compound & space group & case & method & remark & result \\
\hline
orthorhombic FeNi₃Rh & Cmcm, No. 63 & - & DFT-r2SCAN & - & D(EF) 0.91 per eV per atom \\
CaBe3O4 & Pmn21 & - & DFT-HSE06 & - & calculated minimum direct band gap 6.45 eV \\
tetragonal IrO₂(101)/monoclinic Al₂O₃(100) stack & - & - & r2SCAN+rVV10 & this method failed a lab check: work of separation & W_sep 1.34 J m-2 \\
orthorhombic Y₂RhSbO₇ & Imma, No. 74 & - & DFT-r2SCAN & - & stiffness coefficient c44 119 GPa; stiffness coefficient c55 92.0 GPa; stiffness coefficient c66 104 GPa \\
Fm-3m ThN(110) on Imma Zn2SnO4(100) [spinel (110)] & - & - & r2SCAN+rVV10 with HSE06 band edges & this method failed a lab check: a barrier's change between two metals on one substrate & electron Schottky barrier -0.63 eV; hole Schottky barrier 3.45 eV \\
cubic LiCu₂Sn & Fm3̄m, No. 225 & - & DFT-r2SCAN & - & r.m.s. velocity on the Fermi surface 12.21 10⁵ m/s; plasma frequency for light polarized along a 7.67 eV; Drude plasma frequency for E ∥ b 7.67 eV; unscreened plasma frequency along c 7.67 eV \\
orthorhombic HoCdRhO₄ & Imma, No. 74 & - & DFT-r2SCAN & - & valence-band separation Ev1 − Ev2 0.02 eV \\
In2Al2BP5 & Cm & - & GW (G0W0@r2SCAN) & - & calculated Eg^dir 1.577 eV \\
monoclinic Ti₃VMo & P2₁/m, No. 11 & - & DFT-r2SCAN & - & shear elastic modulus 52.3 GPa; elastic modulus 138 GPa; Poisson's coefficient ν 0.32; crystallographic density Dx 5.96 g/cm3; hydrostatic bulk modulus 127 GPa; universal anisotropy index (5G_V/GR + KV/KR − 6) 0.05 \\
monoclinic Hg₂As₃Br & C2/c, No. 15 & evaluated at temperature T = 600 K & r2SCAN+rVV10 & - & phonon frequency below which 50% of the heat is carried 24 cm^-1; phonon frequency below which 90% of the heat is carried 170 cm^-1 \\
tetragonal niobium arsenide & I4₁md, No. 109 & dilute limit of Cu doping & DFT-r2SCAN & it replaces Nb & enthalpy of solution at saturation 2.15 eV; misfit volume ΔV 0.1 Å³ per solute atom \\
trigonal Ce(HPO₃)₂ & P3̄m1, No. 164 & - & r2SCAN+rVV10 & - & layer strain upon isolation from the bulk -0.6 %; interlayer distance in the bulk crystal 5.19 Å; minimum interatomic separation between neighbouring layers 3.01 Å \\